Computed values

tetragonal RhFeCoO₄ [P4₁22] | r²SCAN+U | ∂E_g/∂p -0.8 meV/GPa | calculated hydrostatic deformation potential of the gap (dE_g/dlnV) 0.15 eV | calculated volume deformation potential of the minimum direct band gap -0.04 eV | d ln μ/d ln V of the magnetic moment μ 0.16 | bulk modulus 192 GPa
LuCuS2 [P3m1] | r2SCAN | ∂E_g/∂p -30.0 meV/GPa | calculated hydrostatic deformation potential of the gap (dE_g/dlnV) 2.52 eV | calculated volume deformation potential of the minimum direct band gap -2.68 eV | bulk modulus 84.1 GPa
cubic In₈PtO₈ [Fm3̄m] | r2SCAN | ∂E_g/∂p 31.2 meV/GPa | calculated hydrostatic deformation potential of the gap (dE_g/dlnV) -4.13 eV | calculated volume deformation potential of the minimum direct band gap -4.20 eV | bulk modulus 132 GPa
monoclinic CrRbP₂O₇ [P2₁/c] | r²SCAN+U | ∂E_g/∂p 40.5 meV/GPa | calculated hydrostatic deformation potential of the gap (dE_g/dlnV) -2.69 eV | calculated volume deformation potential of the minimum direct band gap -2.74 eV | d ln μ/d ln V of the magnetic moment μ 0.03 | bulk modulus 66.5 GPa